DFT results

HfBi2 [Pnma] by r²SCAN -> unit cell volume 318.2 Å³, number of atoms in the cell 12
vanadium dioxide(R) by LDA -> unit cell volume (6 atoms) 56.32 Å³, volume per atom 9.386 Å³
Fe3CoPd12 [P4/mmm] by r²SCAN -> volume of the conventional unit cell (16 atoms) 229.8 Å³
CoCN2 [P63/mmc] by r²SCAN -> unit cell volume 70.73 Å³, number of formula units Z 2, volume per atom 8.841 Å³